## PdAgCs2I5 in No. 123
r²SCAN+rVV10 results
unit-cell volume (Z = 1): 366.3 Å³